According to optB88-vdW, H2HgF4 (space group C2/m) (remark: doubtful) has a harmonic average of the effective mass of holes over crystal directions of 3.785 m₀.

At the r²SCAN level, tetragonal PbCdF4 (space group P4/mmm) shows a harmonic average of the effective mass of holes over crystal directions of 2.291 m₀, a VRH shear modulus G of 27.46 GPa, an E_VRH of 75.09 GPa, a Poisson's ratio (Voigt–Reuss–Hill average) of 0.367 and an aggregate compressional wave velocity VP of 4.241 km/s.